Si3As2O9 (space group I-43m); r2SCAN+rVV10; unit-cell volume: 714.0 Å³; number of formula units Z: 4; volume per atom: 12.75 Å³
FeNi (space group R-3m); DFT (r2SCAN); unit-cell volume (hexagonal axes, Z = 3): 67.26 Å³; volume per atom: 11.21 Å³
NaAlTe₂ (space group Fdd2); r2SCAN+rVV10; unit-cell volume: 1007 Å³; number of formula units Z: 8
Mg₃Cd₃Pt₄Au₂ (space group I4/mmm); r2SCAN+SOC; unit-cell volume: 404.0 Å³; number of atoms in the cell: 24; volume per atom: 16.83 Å³
KNi₂In₉ (space group P6/mmm); PET-OMat-S (machine-learned potential); unit-cell volume: 299.3 Å³; number of atoms in the cell: 12
SrLa₂Al₂SiO₉ (space group I4/mmm); hybrid DFT (HSE06); unit-cell volume: 630.0 Å³; number of atoms in the cell: 60; volume per atom: 10.50 Å³
InGaAl8As4P6 (space group Pm); DFT-PBEsol; unit-cell volume: 436.8 Å³; number of formula units Z: 1
TiCu3AgAl (space group Amm2); DFT-PBEsol; unit-cell volume: 162.6 Å³; number of formula units Z: 2